PBEsol+DMFT gives TiTaAl6 (space group P4/mmm, No. 123) a linear specific heat coefficient γ of 5.240 mJ/(mol K²).
r2SCAN meta-GGA predicts that CaCu2GaF8 (space group C2/m, No. 12) has a distance to the convex hull of 83 meV per atom, a cohesive energy Ec of 4.29 eV atom⁻¹, a density of states at the Fermi level of 0.54 per eV per atom, a Sommerfeld constant without mass enhancement of 15.4 mJ/(mol K²) and a density of 4.22 g/cm^3.
r²SCAN, harmonic gives Ba3Ta4O12 (space group Im-3m, No. 229) a ratio of upper to lower edge energy of the lowest-energy phonon gap with the r2SCAN meta-GGA (taken as 1 if gapless) of 1, a zero-point energy (ZPE) calculated with r2SCAN of 59.5 meV per atom and a S_vib(298 K, r2SCAN) of 407 J/(mol K).
r²SCAN+rVV10 gives CsYInSe3 (space group P21/m) a distance to the convex hull of 73 meV per atom, a cohesive energy Ec of 4.16 eV atom⁻¹, a density of states at the Fermi level of 0.18 per eV per atom, a Sommerfeld constant without mass enhancement of 2.64 mJ/(mol K²) and a density of 4.77 g/cm^3.
PBEsol+DMFT predicts that 2H-vanadium ditelluride (VTe2) (lattice fixed to that of MoTe2) has a linear specific heat coefficient γ of 19.908 mJ/(mol K²).
r2SCAN meta-GGA gives Sr12Cu6In (space group Im-3, No. 204) a distance to the convex hull of 66 meV per atom, a cohesive energy Ec of 2.54 eV atom⁻¹, a density of states at the Fermi level of 0.78 per eV per atom, a Sommerfeld constant without mass enhancement of 34.8 mJ/(mol K²) and a density of 3.84 g/cm^3.
r²SCAN+rVV10 gives LaRuSb3 (space group Pbcm) a distance to the convex hull of 70 meV per atom, a cohesive energy Ec of 4.58 eV atom⁻¹, a density of states at the Fermi level of 0.50 per eV per atom, a Sommerfeld constant without mass enhancement of 5.85 mJ/(mol K²), a density of 8.09 g/cm^3 and a ΔEf with SOC of -0.715 eV atom⁻¹.
PBEsol+DMFT predicts that TaCo2Al5 (space group I4/mmm) has a linear specific heat coefficient γ of 3.240 mJ/(mol K²).
r2SCAN meta-GGA gives CuNi2Se4 (space group Cmmm, No. 65) a distance to the convex hull of 16 meV per atom, a cohesive energy Ec of 3.65 eV atom⁻¹, a density of states at the Fermi level of 0.37 per eV per atom, a Sommerfeld constant without mass enhancement of 6.16 mJ/(mol K²) and a density of 6.48 g/cm^3.
r2SCAN meta-GGA gives Cs5Tl9 (space group P-62m) a distance to the convex hull of 0.0 meV per atom, a cohesive energy Ec of 1.78 eV atom⁻¹, a density of states at the Fermi level of 0.46 per eV per atom, a Sommerfeld constant without mass enhancement of 15.3 mJ/(mol K²), a density of 6.89 g/cm^3 and a ΔEf with SOC of -0.235 eV atom⁻¹.
DFT (PBEsol) gives LuBiV2O8 (space group I-4m2, No. 119) a mean high-frequency relative permittivity of 5.200, a mean linear thermal expansivity at 300 K of 4.578 ×10⁻⁶ K⁻¹, a Grüneisen parameter at 300 K of 0.764, a Cp (300 K) of 229.3 J/(mol K), an entropy at 298.15 K of 264.6 J/(mol K) and an isotropically averaged refractive index n(λ → ∞) of 2.280.
r2SCAN meta-GGA predicts that quaternary Heusler MnCoRhSn (space group F-43m) has a distance to the convex hull of 3 meV per atom, a cohesive energy Ec of 4.53 eV atom⁻¹, a density of states at the Fermi level of 0.30 per eV per atom, a Sommerfeld constant without mass enhancement of 2.84 mJ/(mol K²), a density of 9.64 g/cm^3 and a ΔEf with SOC of -0.364 eV atom⁻¹.
r2SCAN meta-GGA predicts that Nb6WMn (space group I4/mmm, No. 139) has a distance to the convex hull of 53 meV per atom, a cohesive energy Ec of 6.19 eV atom⁻¹, a density of states at the Fermi level of 0.99 per eV per atom, a Sommerfeld constant without mass enhancement of 18.64 mJ/(mol K²), a density of 9.67 g/cm^3 and a ΔEf with SOC of 0.035 eV atom⁻¹.
r²SCAN+rVV10 gives 88.9ZnO–11.1Ga2O3 glass (mol%) (remark: a learned potential made the glass) a vibrational entropy at 300 K of 2.77 k_B per atom and an E_ZPE of 60.5 meV per atom.
PBEsol+DMFT predicts that BaRuAs (space group P4/nmm, No. 129) has a linear specific heat coefficient γ of 5.553 mJ/(mol K²).
r²SCAN, harmonic, at constant volume gives TbNiZn11 (space group C2/m) a molar heat capacity at constant volume at 298 K (harmonic, r²SCAN) of 311 J/(mol K).